DFT results

CsHf₂(AsO₄)₃ (space group R3̄c) | HSE06 | electronic contribution to the dielectric constant 2.91 | RI 1.71 | birefringence 0.043 | R (below Eg) 0.068 | electronic polarizability αe 27.2 Å³ per formula unit
Ga₄SiSe₄ (space group I4̄) | HSEsol | electronic contribution to the dielectric constant 7.85 | lowest optical phonon frequency at Γ 82 cm-1 | frequency of the highest optical mode at the Γ point (LO–TO splitting included) 415 cm-1
K3Al2As3 (space group P21/m) | r2SCAN and r2SCAN+rVV10 | electronic contribution to the dielectric constant 5.99 | ionic dielectric constant ε_ion 5.27 | RI 2.45 | birefringence 0.377 | R (below Eg) 0.176 | electronic polarizability αe 32.4 Å³ per formula unit
KPO₂NH (space group R3̄) | HSE06 | electronic contribution to the dielectric constant 2.41 | RI 1.55 | birefringence 0.018 | R (below Eg) 0.047 | electronic polarizability αe 5.97 Å³ per formula unit
C₁₂H₁₆F₆N₂O₄V₂ (space group P1̄) | r2SCAN+rVV10 and HSE06 | electronic contribution to the dielectric constant 2.82 | RI 1.68 | birefringence 0.392 | R (below Eg) 0.064 | electronic polarizability αe 34.7 Å³ per formula unit | highest longitudinal-optic (LO) polar mode frequency 3505 cm-1
ScCr(BO₃)₂ (space group R3̄) | r2SCAN+U and HSE06 | electronic contribution to the dielectric constant 3.70 | ionic dielectric constant ε_ion 6.64 | RI 1.92 | birefringence 0.093 | R (below Eg) 0.100 | electronic polarizability αe 10.6 Å³ per formula unit
Rb₄Fe₂O₅ (space group C2/c) | r2SCAN+U and HSE06 | electronic contribution to the dielectric constant 3.01 | ionic dielectric constant ε_ion 5.93 | RI 1.73 | birefringence 0.177 | R (below Eg) 0.072 | electronic polarizability αe 21.0 Å³ per formula unit
Sr₂MnZrO₆ (space group Fm3̄m) | HSE06 | electronic contribution to the dielectric constant 4.94 | RI 2.22 | birefringence 0.000 | R (below Eg) 0.144 | electronic polarizability αe 16.8 Å³ per formula unit